According to r²SCAN, Ga3KRb (space group I4/mmm, tetragonal) has a ΔE_f of -0.21 eV atom⁻¹.
According to r²SCAN, PtMgCa (space group Pnma, orthorhombic) has an interband imaginary permittivity ε″ at 0.5 eV of 53, an interband imaginary permittivity ε″ at 0.75 eV of 29, an interband imaginary permittivity ε″ at 1 eV of 24, an interband imaginary permittivity ε″ at 1.25 eV of 26, an interband imaginary permittivity ε″ at 1.5 eV of 25 and an interband imaginary permittivity ε″ at 2 eV of 19.
According to r2SCAN+rVV10, a-Si0.64Al0.36O0.69N0.75 (remark: a learned potential made the glass) has a specific heat capacity in the harmonic approximation at 100 K of 0.200 kJ/(kg K), a specific heat capacity in the harmonic approximation at 150 K of 0.359 kJ/(kg K), a specific heat capacity in the harmonic approximation at 200 K of 0.502 kJ/(kg K), a specific heat capacity in the harmonic approximation at 250 K of 0.625 kJ/(kg K), a specific heat capacity in the harmonic approximation at 300 K of 0.727 kJ/(kg K) and a specific heat capacity in the harmonic approximation at 400 K of 0.879 kJ/(kg K).
According to r²SCAN, LaCrOS2 (space group Pnma) (at 600 K) has a median velocity of phonons carrying heat along the worst-conducting direction of 2.3 km/s and a κ-weighted median phonon lifetime for transport along the least conductive direction of 11 ps.